{"formula": "S4SeSnTi2", "sg": "P21/c", "xc": "r2SCAN+rVV10", "magnetic moment [μB/atom]": 0.0}
{"formula": "non-crystalline Zr33.33O66.67", "case": "H(O), site mean, εF = ε_VBM, chemical potentials taken from the total energies of the H2 and O2 molecules", "xc": "HSE06", "remark": "this method failed its lab check; a learned potential made the glass; the carrier often lies away from the defect", "ΔHf of the defect, charge state -1 [eV]": 9.88}